First-principles data

We ran HSE06 + spin-orbit coupling on Nb2NiRuSn2 in I-42d and found that its S (undoped, 600 K) is -70 μV K⁻¹ and its S (undoped, 900 K) is -99 μV K⁻¹.